DFT results

Compound, Symmetry, System, Functional, Remark, Result
sodium magnesium fluoride Na3Mg2F7, #139, -, r2SCAN, -, energy above hull 54 meV/atom; cohesive energy 4.43 eV/atom; density 2.86 g/cm³
Cs2RbNbTe4, I-42m, -, r2SCAN+rVV10, elastically unstable, elastic constant (C11) 29.0 GPa; elastic constant (C12) 4.8 GPa; elastic constant (C13) 4.9 GPa; elastic constant (C33) 27.9 GPa; elastic constant (C44) -2.8 GPa; elastic constant (C66) -2.1 GPa
intermetallic Ni3InAl2, #123, "interstitial Ni diffusion, path: the easiest", r2SCAN on a learned potential's paths, -, migration barrier 0.22 eV
radium niobium oxide RaNb5O8, #83, -, r2SCAN, -, states at the Fermi level 0.14 per eV per atom
2D heterostructure BiI3/InSe, -, -, HSE06 with r2SCAN's spin-orbit shift, -, calculated lower sheet's gap 2.388 eV; calculated upper sheet's gap 2.164 eV
Y3Pt2Au, P4/mmm, -, r2SCAN, -, reflectance (450 nm) 30 %; reflectance (550 nm) 41 %; reflectance (633 nm) 52 %; reflectance (650 nm) 53 %
barium rhodium silicide BaRhSi2, #166, -, PET-OMAD-S (machine-learned potential), -, elastic constant C44 46.89 GPa; Poisson's ratio (Hill average) 0.314; longitudinal speed of sound in a polycrystal 4.736 km/s; transverse speed of sound in a polycrystal 2.466 km/s; elastic Debye temperature 296.8 K
Sc2HfNi9, P63/mmc, -, r2SCAN, -, net spin moment (with spin-orbit coupling) 0.46 μB per formula unit
intermetallic Hf4NiRu3, #47, -, r2SCAN, -, "electrons per atom (filled shells, Hf 5d) 2.9; band centre from the Fermi level (filled shells, Hf 5d) -2.98 eV; electrons per atom (filled shells, Ni 3d) 8.7; band centre from the Fermi level (filled shells, Ni 3d) -2.70 eV; electrons per atom (filled shells, Ru 4d) 7.4; band centre from the Fermi level (filled shells, Ru 4d) -2.91 eV"
"KSb0.75Ta0.25O3–AgNb0.75Ta0.25O3 heterointerface, strained to NdGaO3 (001)", -, -, a dielectric-dependent hybrid+SOC, -, hole barrier from the first layer into the second -1.596 eV; calculated first layer's gap 3.837 eV; calculated second layer's gap 2.254 eV
CaScCuSe3, P21/m, -, PET-OMat-S (machine-learned potential), -, shear modulus (Hill average) 28.64 GPa; Young's modulus (Hill average) 72.70 GPa; Poisson's ratio (Hill average) 0.269; longitudinal speed of sound in a polycrystal 4.360 km/s; transverse speed of sound in a polycrystal 2.450 km/s; elastic Debye temperature 288.1 K
intermetallic PdCu5, #189, -, PBEsol, -, formation energy -0.04 eV/atom
Cs3PS3, #160, -, MACE-MPA-0 (machine-learned potential), -, lowest optical phonon at the zone centre (negative if imaginary) 34.10 cm⁻¹
LiNbO2 (lithium niobite), #160, at 600 K, r2SCAN, -, cubic forces at classical thermal displacements percent of harmonic 16; four phonon percent of heat carrying phonons scattering 27; tunnelling percent of conductivity 4
Ag2MgSnSe4, I-42m, -, r2SCAN+SOC, "The undoped crystal's own electrons and holes change the coefficient by 10 μV/K or more up to 10¹⁸ per cm³ at 600 K and up to 10¹⁹ at 900 K, and the second set's often at heavier doping and lower temperature too. Those values, of which some even have their sign reversed, hang on the gap, and on giving electrons and holes the same relaxation time. r2SCAN usually makes a gap too narrow. HSE06 gives these bands a gap of 0.97 eV", "undoped Seebeck coefficient (a, 300 K) -558 μV/K; undoped Seebeck coefficient (a, 600 K) -266 μV/K; undoped Seebeck coefficient (a, 900 K) -165 μV/K; undoped Seebeck coefficient (c, 300 K) -540 μV/K; undoped Seebeck coefficient (c, 600 K) -274 μV/K; undoped Seebeck coefficient (c, 900 K) -194 μV/K"
actinium arsenide AcAs, #225, -, r2SCAN shifted to the HSE06 gap+SOC, -, refractive index at long wavelengths 3.80; electronic permittivity 14.4; refractive index at 589 nm 3.17; onset of direct absorption at 1 per μm 0.43 eV; calculated onset above band gap 0.15 eV; onset of direct absorption at 10 per μm 1.13 eV